Formula; Symmetry; Theory; Result
Cr4Ga13Si4; F-43m; PBE; cell volume (84 atoms) 1333 Å³
titanyl sulfate (TiO(SO4)); No. 19; r2SCAN; "cell volume 369.0 Å³; number of atoms in the cell 28; volume per atom 13.18 Å³"
B2F8LiNa; No. 38; r²SCAN0; "cell volume 259.9 Å³; number of atoms in the cell 24"
iron cobalt lead carbide (Fe3Co3Pb2C2); No. 47; PBEsol; cell volume (10 atoms) 114.9 Å³
In4GeSb2Te; I-42m; HSE06; "cell volume 543.9 Å³; number of atoms in the cell 16"
manganese iron fluoride (MnFeF4); No. 109; r²SCAN+rVV10; "cell volume 296.6 Å³; number of formula units Z 4"
Cu-Ga compound Cu5Ga; No. 65; HSEsol; "cell volume 142.8 Å³; number of atoms in the cell 12"
zinc metastannate (ZnSnO3); No. 12; PBEsol; "cell volume 268.3 Å³; number of formula units Z 4; volume per atom 13.42 Å³"
tin lead fluoride (Sn3PbF8); No. 221; PET-MAD-S 1.6 (machine-learned potential); "cell volume 199.1 Å³; number of atoms in the cell 12; volume per atom 16.60 Å³"
BrCaClF2Sr; No. 99; r²SCAN+rVV10; "cell volume 115.1 Å³; number of formula units Z 1"
Pb3S2Se4Zn3; No. 8; PBEsol; "cell volume 666.1 Å³; number of formula units Z 2"
Be4O3S; No. 38; MACE-MPA-0 (machine-learned potential); cell volume (Z = 2) 142.0 Å³